## bcc indium metal
PBEsol results
density of states within about 0.2 eV of the Fermi level: 0.456 states/eV per atom
mean Fermi velocity: 15.00 10⁵ m/s
elastic constant C11: 42.94 GPa
elastic constant C12: 43.63 GPa
elastic constant C44: 12.97 GPa

## Zr4P2Se3S in Pm
r2SCAN results
remark: doubtful
density of states within about 0.2 eV of the Fermi level: 0.343 states/eV per atom

## TaPt2SSe5 in #156, -1.6% biaxial strain parallel to (0001)
LDA results
density of states within about 0.2 eV of the Fermi level: 0.259 states/eV per atom

## ordered BaSi0.25Ge0.75 in #8, +1.6% [010] uniaxial strain
rMS-RPBEl results
density of states within about 0.2 eV of the Fermi level: 0.275 states/eV per atom

## MnPt8 in #139
PBEsol+SOC results
density of states within about 0.2 eV of the Fermi level: 1.224 states/eV per atom
largest spin moment on one atom: 3.606 μB
largest orbital moment on one atom, in size: 0.055 μB

## ordered SrMo0.5W0.5O3 in #2
HISS results
density of states within about 0.2 eV of the Fermi level: 0.149 states/eV per atom

## HfAlSe in #129
HSE06 results
density of states within about 0.2 eV of the Fermi level: 0.252 states/eV per atom

## FeCoS2 in P-4m2, on the lattice of MnCoS2
SOGGA results
density of states within about 0.2 eV of the Fermi level: 0.460 states/eV per atom
mean Fermi velocity: 3.580 10⁵ m/s

## RhIr2 in #139, cell parameters taken from RhCu2
r²SCAN+rVV10 results
density of states within about 0.2 eV of the Fermi level: 0.813 states/eV per atom
mean Fermi velocity: 7.369 10⁵ m/s

## YNi2GeP in #107
PBEsol results
density of states within about 0.2 eV of the Fermi level: 0.450 states/eV per atom
shear modulus (Hill average): 75.27 GPa
Young's modulus (Hill average): 192.8 GPa
elastic constant C11: 247.7 GPa
elastic constant C12: 69.48 GPa
elastic constant C13: 113.5 GPa

## Rh2CoSe6 in #12
vdW-DF-C09 results
density of states within about 0.2 eV of the Fermi level: 0.298 states/eV per atom

## Cu5CoPd3Pt in #25
PBEsol results
density of states within about 0.2 eV of the Fermi level: 0.876 states/eV per atom
spin polarisation near the Fermi level: -43.22 %
largest spin moment on one atom: 1.806 μB

## NbMo5N3 in P3m1
LDA results
density of states within about 0.2 eV of the Fermi level: 0.558 states/eV per atom

## SrCu2GeSi in I4mm
r2SCAN results
density of states within about 0.2 eV of the Fermi level: 0.307 states/eV per atom
Drude plasma energy (mean over directions): 5.847 eV
Drude plasma energy (in the basal plane): 5.404 eV
Drude plasma energy (along c): 6.645 eV
resistivity times mean free path, ρλ (mean over directions): 12.68 10⁻¹⁶ Ω m²
resistivity times mean free path, ρλ (in the basal plane): 14.30 10⁻¹⁶ Ω m²

## AgAuNiSb in #156
PBEsol results
density of states within about 0.2 eV of the Fermi level: 0.412 states/eV per atom
mean Fermi velocity: 6.534 10⁵ m/s

## ZrPd2NiSi4 in #6, +2.25% biaxial strain in (100), no Poisson relaxation
r2SCAN results
density of states within about 0.2 eV of the Fermi level: 0.439 states/eV per atom
energy relative to the unstrained cell: 11.06 meV/atom
mean in-plane stress, positive in tension: 3.114 GPa

## Y3NbRu4 in #123
HSEsol results
remark: doubtful
density of states within about 0.2 eV of the Fermi level: 0.301 states/eV per atom

## ScAuSn5 in P4/mmm
r²SCAN+SOC results
remark: doubtful
density of states within about 0.2 eV of the Fermi level: 0.482 states/eV per atom

## CaLuRh2 in #123
r2SCAN results
remark: doubtful
density of states within about 0.2 eV of the Fermi level: 0.368 states/eV per atom
mean Fermi velocity: 6.828 10⁵ m/s

## PdAgZnGa in #216
PBEsol results
density of states within about 0.2 eV of the Fermi level: 0.293 states/eV per atom
mean Fermi velocity: 11.30 10⁵ m/s
shear modulus (Hill average): 28.52 GPa
Young's modulus (Hill average): 80.01 GPa
elastic constant C11: 147.7 GPa
elastic constant C12: 131.9 GPa

## Nb4Ga3 in P6/mmm, +1% uniaxial strain along [1-100], other dimensions held
AM05 results
density of states within about 0.2 eV of the Fermi level: 0.857 states/eV per atom

## Zr2AuGa3 in #166, -1.2% biaxial strain parallel to (11-20)
HSE06 results
density of states within about 0.2 eV of the Fermi level: 0.318 states/eV per atom

## Ti6CN2 (001) in #136, 18.2-Å-thick slab
PBEsol results
density of states within about 0.2 eV of the Fermi level: 0.720 states/eV per atom

## Y4CNO2 in I4/mmm
OFR2 results
density of states within about 0.2 eV of the Fermi level: 0.184 states/eV per atom

## NiW3B4 in #8, applied [100]–[010] shear of +3.6%
AM05 results
density of states within about 0.2 eV of the Fermi level: 0.374 states/eV per atom

## Fe2Pt3 (100) in #43, 9.2-Å-thick slab
HSE06 results
density of states within about 0.2 eV of the Fermi level: 0.304 states/eV per atom
spin polarisation near the Fermi level: -15.39 %
largest spin moment on one atom: 3.639 μB

## Y2AuPd in #225, cell parameters taken from Y2RhPd
optB88-vdW results
density of states within about 0.2 eV of the Fermi level: 0.705 states/eV per atom
mean Fermi velocity: 5.207 10⁵ m/s

## AgAl (100) in #123, 4.3-Å-thick slab
vdW-DF results
density of states within about 0.2 eV of the Fermi level: 0.449 states/eV per atom

## Hf2WB2 in #127
BEEF-vdW results
density of states within about 0.2 eV of the Fermi level: 0.458 states/eV per atom

## Sb2InSn in P4/mmm, -3% biaxial strain in the (001) plane, other dimensions held
LDA results
remark: doubtful: the k-mesh, or the interpolation on it, may be too coarse
density of states within about 0.2 eV of the Fermi level: 0.492 states/eV per atom
mean Fermi velocity: 9.125 10⁵ m/s

## Hf2TaC2 in #166
HSE06 results
density of states within about 0.2 eV of the Fermi level: 0.559 states/eV per atom

## MnFePt6Ni in Fmm2
PBEsol results
density of states within about 0.2 eV of the Fermi level: 0.798 states/eV per atom
spin polarisation near the Fermi level: 13.66 %
largest spin moment on one atom: 3.390 μB